{"formula": "Sc8SnSb5", "sg": "I-4, No. 82", "case": "neutral N interstitial, 28-atom supercell, elemental reference states", "xc": "r²SCAN", "ΔEf [eV]": -0.64}
{"formula": "SrCa3Ge2", "sg": "Pmc21", "case": "Ho on Ca's site, site 2a at 0 0.33 0.37", "xc": "r2SCAN with HSE06 band edges", "remark": "4f levels left out", "ε(+1/0) − Ev [eV]": 0.81, "Ec − ε(+1/0) [eV]": 0.01}
{"formula": "LiNbO3-type ZnSnO3", "sg": "R3c, No. 161", "case": "Pm-on-Zn substitution, at the allowed chemical potentials that minimize its formation energy", "xc": "r2SCAN with HSE06 band edges", "formation energy (charge +1, Fermi level at VBM) [eV]": -1.90, "formation energy (charge 0, Fermi level at VBM) [eV]": 1.23}
{"formula": "rhombohedral Ga2O3 (0001)/single-layer MoSe2 junction", "xc": "r2SCAN+rVV10", "remark": "an idealized interface; this method failed its lab check", "inverse interface capacitance (electronic and ionic response) [m²/F]": 3.0, "excess equivalent oxide thickness Δteq with ions relaxed in the field [Å]": 1.0}
{"formula": "tialite (Al2TiO5)", "case": "Cl-on-O substitution, 8f (0, 0.04, 0.62)", "xc": "HSE06", "ε(+1/0) − Ev [eV]": 3.70, "Ec − ε(+1/0) [eV]": 1.05}
{"formula": "RuOCl2", "sg": "Immm, No. 71", "case": "for T = 300 K", "xc": "r2SCAN+rVV10", "remark": "These force constants put the top of the spectrum at 860 cm⁻¹, where frozen waves give 912, so the fit is doubtful", "median MFP of heat-carrying phonons [nm]": 78, "median group velocity of heat-carrying phonons [km s⁻¹]": 3.9, "median relaxation time τ of the heat carriers [ps]": 18}
{"formula": "Ba2SrSnS4", "sg": "Imma", "case": "electrons", "xc": "HSE06+SOC", "S at carrier concentration 1e+18 cm⁻³ and T = 300 K [uV/K]": -402, "S at carrier concentration 1e+19 cm⁻³ and T = 300 K [uV/K]": -214, "S at carrier concentration 1e+20 cm⁻³ and T = 300 K [uV/K]": -96, "S at carrier concentration 1e+21 cm⁻³ and T = 300 K [uV/K]": -43}
{"formula": "Te2SeSO8", "sg": "Cm", "case": "-0.5% uniaxial strain along [010]", "xc": "TASK", "calculated band gap [eV]": 4.03}